First-principles data

| compound | space group | theory | colour CIELAB (L*) | colour CIELAB (a*) | colour CIELAB (b*) | colour CIELAB (C*) |
|---|---|---|---|---|---|---|
| As1 C2 Hf4 Te1 | P-6m2 | r²SCAN | 74 | 0.00 | 14 | 14 |
| As1 Se1 Sm1 | P4/nmm | r²SCAN | 69 | 13 | 27 | 30 |
| Ti4ZnSnC2 | P-6m2 | r²SCAN | 74 | 3 | 4 | 5 |
| Ca4 Pd1 | Ibam | r²SCAN | 88 | -1 | 15 | 15 |
| Au1 Ga2 Mg1 | Cmcm | r²SCAN | 83 | 0.00 | -4 | 4 |
| ZrTi5Zn4 | P4/mmm | r²SCAN | 79 | 1 | 1 | 1 |
| Zr2Pd9Sn | P4/mmm | r²SCAN | 83 | -3 | -2 | 4 |
| B1 Te5 Y6 | C2/m | r2SCAN+rVV10 | 56 | 8 | -4 | 8 |
| Ag1 Al4 Ba2 Ge3 | P-4m2 | r²SCAN | 79 | -2 | 0.00 | 2 |
| Nb1 Sb2 Ti5 | P-4m2 | r²SCAN | 80 | 0.00 | 6 | 6 |
| Au2 In4 Sr1 | Cmmm | r²SCAN | 90 | 0.00 | 0.00 | 0.00 |
| Au1 Ca1 Ge1 | Pnma | r²SCAN | 74 | -2 | -4 | 5 |